Calculated properties

r2SCAN meta-GGA run on SiGe, Zn migration by the interstitial mechanism, ordered zinc-blende, charge +2 finished: migration barrier (in all three dimensions) = 0.33 eV
r²SCAN on a learned potential's paths run on BaBiO(BO3) in Pnma, no. 62, Ba interstitial migration, ion charge: 2, path: the easiest finished: migration barrier = 0.17 eV
r2SCAN meta-GGA run on α-quartz silica in P3_221, no. 154, Sb interstitial migration, 1- charge state (remark: r2SCAN's barrier changed by +0.34 eV from the smaller supercell to the larger, so it may not be converged in the cell's size; The lowest form's or the saddle's largest moves, in the smaller cell and then in HSE06, add up to over 0.8 Å, so HSE06's value is less sure) finished: migration barrier (along [0 0 1]) = 0.87 eV
r2SCAN meta-GGA run on anatase titanium dioxide, vacancy-assisted diffusion of substitutional Al on Ti sites, 5- charge state (remark: The guest and the vacancy have formal charges of one sign, so they may repel, and be kept together only by the definition; this method missed its lab check) finished: migration barrier (within the (1 0 -1) plane) = 2.32 eV
r2SCAN meta-GGA run on Si3N4 in P63/m, B migration by the interstitial mechanism, β-phase, charge -1 finished: migration barrier (along [0 0 1]) = 0.86 eV, upper bound on the migration barrier (in all three dimensions) = 1.78 eV
RPA+ on HSE06's orbitals run on bixbyite indium(III) oxide, La interstitial migration, 3+ charge state (remark: this method missed its lab check) finished: migration barrier (in all three dimensions) = 2.33 eV
HSE06 hybrid DFT run on ZrSiO4 in I41/amd, C migration by the vacancy mechanism, zircon-type, on O's site, paired with a vacancy of O, charge -2 finished: migration barrier (in all three dimensions) = 4.08 eV, top of the highest hop in which the guest moves = 4.08 eV
r2SCAN meta-GGA run on β-gallium(III) oxide, P interstitial migration, 5+ charge state (remark: In r2SCAN a form with the displaced host atom further from the guest, or the host further rearranged, lies up to 0.2 eV below the lowest compact form; this method missed its lab check) finished: migration barrier (along [0 1 0]) = 2.39 eV